Computed values

According to r2SCAN, Au2ScO4 (space group C2/c, No. 15) has a net magnetic moment μ of 0.00 Bohr magnetons per atom.